Within rev-vdW-DF2, trigonal In2Al2STe3 (P3m1, #156) (under biaxial strain of +2% in the (0001) plane) is found to have a volume of 32.2 Å^3/atom.